{"formula": "MgSc2O4", "sg": "Fd-3m", "xc": "DFT (r2SCAN)", "unit-cell volume (56 atoms) [Å³]": 667.5}